Computed values

According to vdW-DF-cx, trigonal Cd1 Mg1 S1 Se1 (space group P3m1) has a unit cell volume of 104.8 Å³, a number of formula units Z of 1 and a volume per atom of 26.20 Å³. At the HSE03 level, tetragonal As4 Cd2 In1 V1 (space group I-4) shows a unit cell volume of 423.0 Å³, a number of formula units Z of 2 and a volume per atom of 26.43 Å³. At the r²SCAN+rVV10 level, Rb2Mn3S4 (space group Ibam) shows a unit cell volume of 864.7 Å³, a number of atoms in the cell of 36 and a volume per atom of 24.02 Å³. According to PBEsol, fluorite-type PtAl2 (space group Fm-3m) has a unit cell volume of 204.5 Å³ and a number of atoms in the cell of 12. According to r²SCAN+D3(BJ)-ATM, trigonal Ga5 In3 S4 Se2 Te2 (space group P3m1) has a unit cell volume of 421.4 Å³, a number of atoms in the cell of 16 and a volume per atom of 26.33 Å³. According to PBEsol, InGaSb2 (space group R3m) has a unit cell volume (hexagonal axes) of 757.9 Å³ and a number of atoms in the cell of 24. According to r2SCAN, tetragonal C1 O1 Ti2 (space group I4<sub>1</sub>/amd) has a unit cell volume (16 atoms) of 159.5 Å³. At the r²SCAN+D4 level, GaAsO3 (space group R3m) shows a unit cell volume (hexagonal axes, Z = 3) of 184.5 Å³. At the r2SCAN level, orthorhombic Cu1 K1 S1 (space group Pnma) shows a unit cell volume (12 atoms) of 352.8 Å³. At the PBE level, L12 FeNi3 (space group Pm-3m) shows a unit cell volume of 44.52 Å³ and a number of formula units Z of 1. At the r2SCAN level, Ni5Ir (space group Cm) shows a unit cell volume of 135.7 Å³, a number of atoms in the cell of 12 and a volume per atom of 11.31 Å³. According to r²SCAN+rVV10, tetragonal Pd5 Sn1 Te2 (space group I4/mmm) has a unit cell volume (16 atoms) of 316.3 Å³. At the PBEsol level, rhombohedral In5 P1 Sb4 (space group R3m) shows a unit cell volume (hexagonal axes) of 978.0 Å³, a number of formula units Z of 3 and a volume per atom of 32.60 Å³. According to PBEsol, tetragonal Ba1 O2 S1 Sn1 (space group P4/mmm) has a unit cell volume (Z = 1) of 89.23 Å³. According to HSE06, rhombohedral N2 Pb1 Zr1 (space group R-3m) has a unit cell volume (hexagonal axes, 12 atoms) of 175.7 Å³. At the PBEsol level, stannite Cu<sub>2</sub>CdSnSe<sub>4</sub> shows a unit cell volume (Z = 2) of 383.9 Å³ and a volume per atom of 24.00 Å³. At the PBE level, rock salt TiN (space group Fm-3m) shows a unit cell volume (8 atoms) of 76.84 Å³ and a volume per atom of 9.605 Å³. According to r²SCAN+rVV10, ZrSiSe (space group P4/nmm) has a unit cell volume (Z = 2) of 110.9 Å³. According to PBEsol, monoclinic Mg4 S2 Se1 Te1 (space group Cm) has a unit cell volume of 323.1 Å³ and a number of formula units Z of 2. According to WC, monoclinic Lu4 S4 Se1 Te1 (space group C2/m) has a unit cell volume of 521.0 Å³, a number of formula units Z of 2 and a volume per atom of 26.05 Å³. At the MACE-MPA-0 (machine-learned potential) level, Sc3Zn4SnSi (space group P-6) shows a unit cell volume of 162.8 Å³, a number of formula units Z of 1 and a volume per atom of 18.09 Å³. At the PBEsol level, AlBP2 (space group Cm) shows a unit cell volume of 274.6 Å³ and a number of formula units Z of 4. At the PET-OMat-S (machine-learned potential) level, trigonal Al5 As2 Ga1 N4 (space group P31m) shows a unit cell volume of 172.4 Å³ and a number of formula units Z of 1. At the r2SCAN level, Cu3Ti4TaO12 (space group P63/mcm) shows a unit cell volume (40 atoms) of 453.2 Å³ and a volume per atom of 11.33 Å³.